Simulation summary

Pd$_6$AgGa (space group P4/mmm, #123) by r2SCAN → E$_{form}$ -0.24 eV per atom
Cr$_5$Rh$_6$As (space group Immm, #71) by r2SCAN → E$_{form}$ -0.25 eV per atom
CsV$_3$O$_8$ (space group P2$_1$/m, #11) by r²SCAN+rVV10 → E$_{form}$ -2.58 eV per atom
YRh$_4$Bi (space group F$\bar{4}$3m, #216) by r2SCAN → E$_{form}$ -0.39 eV per atom
Ti$_4$WPd$_3$ (space group P4/mmm, #123) by r2SCAN → E$_{form}$ -0.40 eV per atom
Mn$_2$P (space group Cmcm, #63) by r2SCAN → E$_{form}$ -0.33 eV per atom
Pd$_8$B$_3$C (space group P422, #89) by r2SCAN → E$_{form}$ 0.15 eV per atom
Ti$_4$Mo$_4$C$_3$N (space group I4mm, #107) by PBEsol → E$_{form}$ -0.74 eV per atom
Mg$_2$Au$_3$Ga (space group P$\bar{3}$m1, #164) by r2SCAN → E$_{form}$ -0.45 eV per atom
ZrPd$_2$Au (space group I4/mmm, #139) by LDA → E$_{form}$ -0.78 eV per atom
CuSiO3·H2O (space group R-3) by vdW-DF-cx → E$_{form}$ -1.56 eV per atom [experimental value: formation enthalpy = -324.8 kcal/mol for CuSiO3(H2O) (dioptase)]
CdGe$_{0.5}$Si$_{0.5}$P$_2$ (space group I$\bar{4}$2d, #122), chemically disordered alloy by r2SCAN → E$_{form}$ -0.23 eV per atom